DFT results

MACE-MPA-0 (machine-learned potential) run on Sn3Ge4Si2C [Cm, no. 8] finished: unit-cell volume = 465.1 Å³, number of formula units Z = 2
DFT (r2SCAN) run on AgLiBr2 [Pmn21, no. 31] finished: unit-cell volume (Z = 2) = 220.5 Å³
DFT (r2SCAN) run on TaC [P-62m] finished: unit-cell volume (6 atoms) = 72.71 Å³
GFN1-xTB (tight binding) run on AlPt8 [I4/mmm, no. 139] finished: unit-cell volume (Z = 2) = 296.9 Å³
MACE-MPA-0 (machine-learned potential) run on SiGe2P4 [Fd-3m, no. 227] finished: unit-cell volume (Z = 8) = 1066 Å³, volume per atom = 19.03 Å³
PET-OMAD-S (machine-learned potential) run on magnesium metavanadate [C2/m, no. 12] finished: unit-cell volume (Z = 2) = 236.0 Å³, volume per atom = 13.11 Å³
DFT-PBEsol run on LaCsO2 [P63/mmc, no. 194] finished: unit-cell volume (Z = 2) = 163.9 Å³
hybrid DFT (HSE06) run on Mn3Co5Pb3BaF24 [P1, no. 1] finished: unit-cell volume (Z = 1) = 549.7 Å³, volume per atom = 15.27 Å³
DFT-PBEsol run on In2Ba3P4 [C2/m, no. 12] finished: unit-cell volume = 512.0 Å³, number of formula units Z = 2
DFT (LDA) run on graphite (C) [P63/mmc] finished: unit-cell volume (4 atoms) = 34.54 Å³, volume per atom = 8.636 Å³
DFT (r2SCAN) run on CePtBi [F-43m] finished: unit-cell volume = 323.8 Å³, number of atoms in the cell = 12, volume per atom = 26.99 Å³
PET-OMAD-S (machine-learned potential) run on ordered SnS1.5Te0.5 [Ima2, no. 46] finished: unit-cell volume = 597.4 Å³, number of atoms in the cell = 24
MACE-MPA-0+D3(BJ) (machine-learned potential) run on perovskite yttrium chromite (remark: not the ground state) finished: unit-cell volume (Z = 4) = 225.4 Å³
DFT (r2SCAN) run on Au2Ca6N3Cl [P-3m1, no. 164] finished: unit-cell volume = 237.1 Å³, number of formula units Z = 1
GFN1-xTB (tight binding) run on Pb2Te3 [C2/c, no. 15] (remark: doubtful: it relaxed to a cell whose proportions differ from the given one's by over 8%) finished: unit-cell volume (Z = 4) = 588.3 Å³
SevenNet-0 (machine-learned potential) run on Li2GeF6 [P-31m] finished: unit-cell volume = 92.08 Å³, number of atoms in the cell = 9, volume per atom = 10.23 Å³
DFT (r2SCAN) run on Co2Na7O6 [C2/c, no. 15] finished: unit-cell volume = 841.2 Å³, number of atoms in the cell = 60
PET-MAD-S 1.6 (machine-learned potential) run on ZnCaSbH [R-3m, no. 166] finished: unit-cell volume (hexagonal axes) = 498.1 Å³, number of atoms in the cell = 24, volume per atom = 20.75 Å³
DFT (r2SCAN) run on TiAt2O7 [Cmcm, no. 63] finished: unit-cell volume (Z = 4) = 579.2 Å³, volume per atom = 14.48 Å³
SevenNet-l3i5 (machine-learned potential) run on Sn2Sr3O7 [I4/mmm, no. 139] finished: unit-cell volume = 354.0 Å³, number of formula units Z = 2
DFT-PBEsol run on AlB2-type calcium disilicide finished: unit-cell volume = 59.42 Å³, number of atoms in the cell = 3
DFT (r2SCAN) run on SnCu4Sc [F-43m, no. 216] finished: unit-cell volume (24 atoms) = 350.6 Å³
DFT (LDA) run on Pt2Pd3La [Cmmm, no. 65] finished: unit-cell volume (Z = 2) = 211.2 Å³
DFT (r2SCAN) run on Pt7Ca3B2 [R-3m, no. 166] finished: unit-cell volume (hexagonal axes, Z = 3) = 593.6 Å³
DFT (r2SCAN) run on BaF2 [P63/mmc] finished: unit-cell volume (Z = 2) = 100.9 Å³
WC run on PbHgSSe [P3m1] finished: unit-cell volume = 113.5 Å³, number of formula units Z = 1, volume per atom = 28.36 Å³
PET-OMat-S (machine-learned potential) run on iron palladium [R-3m, no. 166] finished: unit-cell volume (hexagonal axes) = 83.29 Å³, number of formula units Z = 3
HSE06+D3(BJ) run on TiHf2S4Se2 [P3m1, no. 156] finished: unit-cell volume = 189.0 Å³, number of formula units Z = 1
MACE-MPA-0 (machine-learned potential) run on KFeCl3 [Pnma] finished: unit-cell volume (Z = 4) = 502.7 Å³
PET-OMat-S (machine-learned potential) run on ordered Co3As0.5P0.5 [C2, no. 5] finished: unit-cell volume = 361.9 Å³, number of atoms in the cell = 32, volume per atom = 11.31 Å³
DFT (r2SCAN) run on AuPdZrYBa [Cmcm, no. 63] finished: unit-cell volume = 1253 Å³, number of atoms in the cell = 40, volume per atom = 31.33 Å³
DFT (r2SCAN) run on GaV8 [I4/mmm, no. 139] finished: unit-cell volume = 243.9 Å³, number of formula units Z = 2